DFT results

Within linear response in r²SCAN, Heusler Au<sub>2</sub>InSc is found to have a λ<sub>e</sub>-ph of 0.67. S<sub>5</sub>Sc<sub>6</sub>Se (space group P-3m1) was studied in linear response in r²SCAN, where its λ<sub>e</sub>-ph equals 0.62. Within linear response in r²SCAN, Nd<sub>7</sub>Th intermetallic (space group Fm-3m) is found to have a λ<sub>e</sub>-ph of 1.11. the scandium bismuth sulfide Sc<sub>2</sub>BiS (space group R-3m) was studied in linear response in r²SCAN, where its λ<sub>e</sub>-ph equals 0.50. NaZnGe (space group Imm2) was studied in linear response in r²SCAN, where its λ<sub>e</sub>-ph equals 0.99. ordered Ga<sub>0.25</sub>Al<sub>0.75</sub> (space group P6<sub>3</sub>/mmc) (spin-orbit: if heavy) was studied in linear response in r²SCAN, where its λ<sub>e</sub>-ph equals 0.54. In3Se2S2 (space group C2/m) was studied in linear response in r²SCAN, where its λ<sub>e</sub>-ph equals 0.66.